First-principles data

Crystal	Space group	Method	Result
VWB3	Cmcm, No. 63	r2SCAN meta-GGA	interband ε2 (3 eV) 13; interband ε2 (5 eV) 11
HfZrNi2	Amm2, No. 38	r2SCAN meta-GGA	interband ε2 (0.5 eV) 66; interband ε2 (0.75 eV) 57; interband ε2 (1 eV) 45; interband ε2 (1.25 eV) 34; interband ε2 (1.5 eV) 26; interband ε2 (2 eV) 20
Mg3Hf2Ni2	Cmmm, No. 65	r2SCAN meta-GGA	interband ε2 (3 eV) 13; interband ε2 (5 eV) 5.3
RuIr2Cu	P4/mmm, No. 123	r2SCAN meta-GGA	interband ε2 (0.5 eV) 132; interband ε2 (0.75 eV) 84; interband ε2 (1 eV) 83; interband ε2 (1.25 eV) 80; interband ε2 (1.5 eV) 56; interband ε2 (2 eV) 35
Zr2Co3Si4	Cmce	r2SCAN meta-GGA	interband ε2 (3 eV) 13; interband ε2 (5 eV) 11
Y3Zn2Ga	P4/mmm, No. 123	r2SCAN meta-GGA	interband ε2 (3 eV) 15; interband ε2 (5 eV) 5.1
TaAgZn2	P4/mmm, No. 123	r2SCAN meta-GGA	interband ε2 (0.5 eV) 45; interband ε2 (0.75 eV) 36; interband ε2 (1 eV) 29; interband ε2 (1.25 eV) 26; interband ε2 (1.5 eV) 21; interband ε2 (2 eV) 16
HfTi4Ru5	P4/mmm	r2SCAN meta-GGA	interband ε2 (0.5 eV) 14; interband ε2 (0.75 eV) 19; interband ε2 (1 eV) 18; interband ε2 (1.25 eV) 17; interband ε2 (1.5 eV) 19; interband ε2 (2 eV) 36